triclinic C₆H₁₄S₂Te [P-1] / r²SCAN / r2SCAN gap without the coupling 2.95 eV
orthorhombic NiPt₆Zn₅ [Immm] / r²SCAN / states at the Fermi level per eV per atom of its element (Ni 3d) 1.19 / states at the Fermi level per eV per atom of its element (Pt 5d) 0.25 / states at the Fermi level per eV per atom of its element (Zn 3d) 0.009
Sn5S6Se4 [Cm], P substituting for Se (site 3 of 4), 1 in 8 / rVV10 (remark: doubtful: it relaxed to a cell whose proportions differ from the given one's by over 8%) / net spin moment of the cell 0.333 μB / largest spin moment on one atom 0.083 μB
orthorhombic dicesium trisulfide (Cs₂S₃) [Cmc2₁] / derived from r²SCAN and from the RPA on formation and cohesion (on r²SCAN's orbitals) / excess of the RPA's formation energy over the functional's -0.04 eV per atom